r2SCAN+U gives MgMnV5O12 in P1, no. 1 a mean spins with what they induce (Mn) of 5 μB. DFT (r2SCAN) gives Cr2GeVS6 in R3, no. 146 a mean spins with what they induce (V) of 2.5 μB. DFT (r2SCAN) gives Fr2MnTe2 in Ibam, no. 72 a mean spins with what they induce (Mn) of 4.89 μB. DFT (r2SCAN) gives ScCo4Sn6 in I-42m, no. 121 a mean spins with what they induce (Co) of 0.35 μB. r2SCAN+U gives Fe2V2O7 in C2/m, no. 12 a mean spins with what they induce (Fe) of 4 μB. r2SCAN+rVV10 gives Bi2AuF12 in P-1, no. 2 a mean spins with what they induce (Au) of 1 μB. DFT (r2SCAN) predicts that KSr3PtO6 in R-3c, no. 167 has a mean spins with what they induce (Pt) of 0.99 μB. r2SCAN+rVV10 gives K2OsCOBr5 in Pnma, no. 62 a mean spins with what they induce (Os) of 1 μB. DFT (r2SCAN) gives ThCrB4 in Pbam, no. 55 a mean spins with what they induce (Cr) of 1.35 μB. DFT (r2SCAN) predicts that ScTiAu6 in Pmm2 has a mean spins with what they induce (Ti) of 0.58 μB. r2SCAN+U+rVV10 gives Na2LiCrBr6 in R3 a mean spins with what they induce (Cr) of 3 μB. r2SCAN+U predicts that Sr3Fe3TaSi2O14 in P321 has a mean spins with what they induce (Fe) of 5 μB. r2SCAN+U gives Cu2PdO4 in C2/m a mean spins with what they induce (Cu) of 1 μB. DFT (r2SCAN) predicts that Ti4VN in Cmc2_1, no. 36 has a mean spins with what they induce (V) of 1.07 μB. r2SCAN+U+rVV10 predicts that KTl2TiBr6 in P-1, no. 2 has a mean spins with what they induce (Ti) of 1 μB. r2SCAN+rVV10 gives Na2TcBr6 in P2_1/c, no. 14 a mean spins with what they induce (Tc) of 3 μB.